Task: estimate the PBEsol result for Cu (Fm-3m).
Answer: cell volume 45.06 Å³ and number of atoms in the cell 4